Calculations on Os₃Ti₂V (P3̄m1, #164) with DFT-r2SCAN yield a modulus of rigidity (G) of 143 GPa and a tensile modulus of 365 GPa.
With DFT-r2SCAN, we obtain for β-N₂SZr₂ a modulus of rigidity (G) of 77.4 GPa, a tensile modulus of 202 GPa, a Poisson's ratio (μ) of 0.30, a theoretical density of 5.52 g/cm3, a B of 170 GPa and a universal anisotropy index A^U of 0.12.